Simulation summary

crystal; space group; functional; S_vib(50 K) [J/(mol K)]; S_vib(100 K) [J/(mol K)]; S_vib(200 K) [J/(mol K)]; S_vib(298 K) [J/(mol K)]; S_vib(600 K) [J/(mol K)]; S_vib(1000 K) [J/(mol K)]
CaLu₂O₄; #63; DFT-r2SCAN; 11.9; 42.0; 105.7; 158.2; 268.1; 354.2